Computed values

| Compound | Space group | Theory | Result |
|---|---|---|---|
| Ca₂CrAsO₆ | P2₁/m | r2SCAN+U | elastic constant (C44) 126 GPa; elastic constant (C55) 110 GPa; elastic constant (C66) 112 GPa; elastic constant (C15) 10.4 GPa; elastic constant (C25) -3.0 GPa; elastic constant (C35) -9.1 GPa |
| Ti₇In₃ | C2/m | r²SCAN | elastic constant (C46) -0.8 GPa |
| Sc₃NiPd₂Sn₃ | P6̄2m | r²SCAN | elastic constant (C11) 200 GPa; elastic constant (C12) 78.3 GPa; elastic constant (C13) 84.8 GPa; elastic constant (C33) 146 GPa; elastic constant (C44) 68.9 GPa |
| CuMnInSe₃ | Cm | r2SCAN+rVV10 | elastic constant (C44) 22.7 GPa; elastic constant (C55) 19.9 GPa; elastic constant (C66) 14.3 GPa; elastic constant (C15) -2.6 GPa; elastic constant (C25) -6.5 GPa; elastic constant (C35) 9.0 GPa |
| C14H15NO2S | P-1 | r2SCAN+rVV10 | elastic constant (C45) 2.1 GPa; elastic constant (C46) -0.6 GPa; elastic constant (C56) 2.1 GPa |
| RhPtAl₂ | I4/mmm | r²SCAN | elastic constant (C11) 322 GPa; elastic constant (C12) 151 GPa; elastic constant (C13) 173 GPa; elastic constant (C33) 269 GPa; elastic constant (C44) 106 GPa; elastic constant (C66) 156 GPa |
| C₄H₃AgN₂O | P2₁/c | r2SCAN+rVV10 | elastic constant (C44) 20.8 GPa; elastic constant (C55) 31.3 GPa; elastic constant (C66) 11.3 GPa; elastic constant (C15) -18.8 GPa; elastic constant (C25) -4.9 GPa; elastic constant (C35) -39.6 GPa |
| FeSiO3 | Pbca | r2SCAN+U | elastic constant (C44) 49.4 GPa; elastic constant (C55) 64.3 GPa; elastic constant (C66) 62.3 GPa |
| C₁₀H₆N₄O₅Zn | P1̄ | r2SCAN+rVV10 | elastic constant (C24) -10.2 GPa; elastic constant (C25) 0.8 GPa; elastic constant (C26) 27.0 GPa; elastic constant (C34) -28.3 GPa; elastic constant (C35) 9.0 GPa; elastic constant (C36) 8.3 GPa |
| Mg₃Pd₂Au₃ | Pmmm | r²SCAN | elastic constant (C11) 153 GPa; elastic constant (C12) 88.9 GPa; elastic constant (C13) 108 GPa; elastic constant (C22) 152 GPa; elastic constant (C23) 102 GPa; elastic constant (C33) 147 GPa |
| K₃OCl | Pnma | r2SCAN+rVV10 | elastic constant (C44) 9.8 GPa; elastic constant (C55) 13.0 GPa; elastic constant (C66) 11.2 GPa |
| Zr₃Pd₃Zn₂Al | Amm2 | r²SCAN | elastic constant (C11) 154 GPa; elastic constant (C12) 125 GPa; elastic constant (C13) 126 GPa; elastic constant (C22) 210 GPa; elastic constant (C23) 106 GPa; elastic constant (C33) 206 GPa |
| Cs2H2SiP4O14 | P-1 | r²SCAN | elastic constant (C24) -3.1 GPa; elastic constant (C25) -2.6 GPa; elastic constant (C26) -8.1 GPa; elastic constant (C34) -8.1 GPa; elastic constant (C35) -3.0 GPa; elastic constant (C36) 3.9 GPa |
| Pd₆BP | R3̄ | r²SCAN | elastic constant (C15) -16.4 GPa |
| strontium gallate | P2₁ | r²SCAN | elastic constant (C44) 44.1 GPa; elastic constant (C55) 49.0 GPa; elastic constant (C66) 34.9 GPa; elastic constant (C15) 8.0 GPa; elastic constant (C25) -3.3 GPa; elastic constant (C35) 1.7 GPa |
| AgIn(SO4)2 | R-3 | r²SCAN | elastic constant (C11) 95.4 GPa; elastic constant (C12) 42.9 GPa; elastic constant (C13) 30.4 GPa; elastic constant (C33) 44.0 GPa; elastic constant (C44) 29.1 GPa; elastic constant (C14) 2.2 GPa |
| SrAuZn₂Al | Imm2 | r²SCAN | elastic constant (C44) 38.5 GPa; elastic constant (C55) 33.3 GPa; elastic constant (C66) 19.9 GPa |
| CeMoBO₆ | P2₁/c | r2SCAN+U | elastic constant (C44) 49.2 GPa; elastic constant (C55) 33.1 GPa; elastic constant (C66) 22.7 GPa; elastic constant (C15) 6.2 GPa; elastic constant (C25) 7.7 GPa; elastic constant (C35) -3.5 GPa |
| Nb2NiS6 | C2/m | r2SCAN+rVV10 | elastic constant (C46) -3.7 GPa |
| CaGa₄O₇ | C2/c | r²SCAN | elastic constant (C11) 155 GPa; elastic constant (C12) 87.6 GPa; elastic constant (C13) 79.3 GPa; elastic constant (C22) 183 GPa; elastic constant (C23) 78.4 GPa; elastic constant (C33) 200 GPa |
| Ti4AgIn | Cmmm | r²SCAN | elastic constant (C11) 132 GPa; elastic constant (C12) 74.8 GPa; elastic constant (C13) 123 GPa; elastic constant (C22) 176 GPa; elastic constant (C23) 74.9 GPa; elastic constant (C33) 131 GPa |
| YPtAl4Ge2 | R-3m | r²SCAN | elastic constant (C11) 187 GPa; elastic constant (C12) 63.8 GPa; elastic constant (C13) 47.5 GPa; elastic constant (C33) 173 GPa; elastic constant (C44) 56.1 GPa; elastic constant (C14) 11.4 GPa |
| AgCrTe₄ | P2/m | r2SCAN+rVV10 | elastic constant (C11) 55.0 GPa; elastic constant (C12) 23.7 GPa; elastic constant (C13) 17.0 GPa; elastic constant (C22) 91.8 GPa; elastic constant (C23) 23.3 GPa; elastic constant (C33) 58.1 GPa |
| cesium hexafluoroarsenate | R3̄ | r²SCAN | elastic constant (C11) 29.9 GPa; elastic constant (C12) 8.9 GPa; elastic constant (C13) 5.7 GPa; elastic constant (C33) 36.6 GPa; elastic constant (C44) 2.6 GPa; elastic constant (C14) 0.6 GPa |